BaGeO2(OH)2 [Cc] by r2SCAN => E(VB) − E(VB−1) 0.00 eV
LiMnPaO5 [C2/c] by HSE06 => calculated direct band gap 3.30 eV, calculated E_gap with SO coupling 3.27 eV
V2O2BrCl [Pmm2] by r2SCAN+U+rVV10 => energy above hull (E_hull) 2 meV/atom, density 4.01 g/cc
monoclinic NO2, under 6 GPa by rVV10 => lowest Γ-point phonon frequency excluding acoustic modes (imaginary reported as negative) 70.43 cm^-1
LiTlNd2Mo4O16 [C2/c], Li(Nd) defect, in the growth environment that most promotes this defect by r2SCAN with HSE06 band edges (remark: further charges may be stable) => formation energy for EF in the middle of the band gap 0.61 eV
Fe3(P2O7)2 [P2_1/c] by r2SCAN+U => ΔHf -2.23 eV per atom
RbEuSiS4 [P212121], at 300 K by r2SCAN+rVV10 => grain-interior phonon thermal conductivity parallel to a at 100 nm grain size 0.71 W/m-K, lattice thermal conductivity along the b axis within a single 100 nm grain 0.85 W/m-K, c-axis κph within one 100 nm crystallite 0.35 W/m-K
VW14Mo [Cmmm] by r2SCAN => bulk resistivity times mean free path along the axis where the product is largest 10.3 ×10⁻¹⁶ Ω m²
In3B3As2Sb4 [P3m1] by PBEsol => DOS within ~0.4 eV of EF 0.294 states/eV per atom
GdInO3(10-10) [P6_3cm]/ZnSe2(100) [Pa-3] by r2SCAN+rVV10 => separation work 0.783 J m⁻², minimum distance across the interface d_min 1.92 angstrom, dipole-induced potential shift at the interface -0.783 eV
CsSrBi [P4/nmm] by r2SCAN+rVV10 shifted to the HSE06 gap => long-wavelength index of refraction 2.57, high-frequency relative permittivity 6.62, refractive index at a wavelength of 589 nm 3.40, Δn(λ → ∞) 0.008, birefringence value (Δn) at λ = 589 nm 0.409, E_onset (direct absorption, α = 1/μm) 1.78 eV
Co3CrN4 [I-42m] by r2SCAN => width of the hyperbolic region 0.00 eV, interband ε2 averaged over 800–2500 nm 48
Mg2RhH5 [P4/nmm] by r2SCAN => first-order pressure coefficient of the electronic gap -1.9 meV/GPa, calculated band-gap deformation potential dE_g/d ln V 0.14 eV, calculated dE_g^dir/d ln V 0.11 eV, bulk modulus (K) 72.9 GPa
CuIn2Se3I [Cm], (20-1) slab by r2SCAN (remark: may be polar) => γ_surf 0.34 J m⁻²
Pd4SbTe6I [P3m1] by r2SCAN+rVV10 => area-normalized exfoliation energy 26.5 meV/Å², exfoliation energy E_exf (dispersion term omitted) 7.1 meV/Å²
In6Al7 [R-3m], Pb(In) defect (16-fold site), 1 out of 24 by r2SCAN (remark: doubtful) => lattice parameter a 5.628 angstrom, unit-cell parameter c 29.91 angstrom
perovskite RbMnF3 [Pm-3m] by PBE0 => lattice parameter a 4.256 angstrom [lab value: a = 4.25 Å (cubic, X-ray diffraction)]
P3121 GeO2(10-11) on I4/mmm Ca4Bi2O(001) by r2SCAN+rVV10 with HSE06 band edges => valence band discontinuity ΔEv (positive if higher in the film) -4.44 eV, conduction band discontinuity ΔEc (positive if higher in the film) 0.0689 eV
La4Ge2As [I-42d] by phonons alone in r2SCAN, at 300 K => conduction-electron mean free path at 300 K calculated with r2SCAN plus any correction for spin-orbit interaction 1.3 nm, r2SCAN electron-phonon resistivity at 300 K, SOC-corrected where applicable 289.65 μΩ cm
FrP15 [P-1] by r2SCAN+rVV10 => electric field gradient (EFG) Vzz at francium nuclei -17.6 ×10²¹ V/m², quadrupole asymmetry parameter for francium 0.91
Mg4ZnTa3N8 [R-3m] by r2SCAN (remark: metallic, and in good metals electrons carry most of the heat) => Pugh's ductility index (B/G) 1.51, longitudinal acoustic velocity 7.03 km s⁻¹, S-wave velocity VS 4.17 km s⁻¹, average sound velocity 4.62 km s⁻¹, Debye characteristic temperature 630 K, minimum lattice thermal conductivity 1.8 W/m-K
Al2SiTe [I-42d], electrons by HSE06+SOC => maximum S²σ/τ at 900 K for abs(S) ≥ 100 μV/K 49 ×10¹⁰ W/(m K² s)
Pt2Al [Fm-3m] by r2SCAN => bulk modulus B 190 GPa
C6Al2Cl10N2S4 [P-1], at 6 GPa by r2SCAN+D3(BJ) (remark: doubtful: the cell isn't fully relaxed) => me* 1.46 m_e